Computed values

Crystal, Symmetry, Functional, Remark, Result
MnGeF6, "R-3, no. 148", r2SCAN, -, "unit cell volume (hexagonal axes, 24 atoms) 305.3 Å³"
Ca3AsClBr2, "P4/mmm, no. 123", TM, -, unit cell volume 198.2 Å³; number of formula units Z 1
CdSn, Pm-3m, r2SCAN, -, unit cell volume 50.44 Å³; number of atoms in the cell 2
NiCoAs, "P-62m, no. 189", HSE12s, "doubtful: the run may have ended in a false, metastable or unconverged electronic or spin state", unit cell volume (9 atoms) 106.3 Å³
SnSrF6, "Fm-3m, no. 225", PBEsol, -, unit cell volume (Z = 4) 667.5 Å³; volume per atom 20.86 Å³
cubic double perovskite InAgCs2Br6, -, PBE+D3(BJ), -, unit cell volume 1347 Å³; number of formula units Z 4; volume per atom 33.68 Å³
In4NAs3, P3m1, HSE06, -, unit cell volume 199.8 Å³; number of formula units Z 1
NaB3O5, "P2_1, no. 4", PBE, -, unit cell volume 198.9 Å³; number of formula units Z 2; volume per atom 11.05 Å³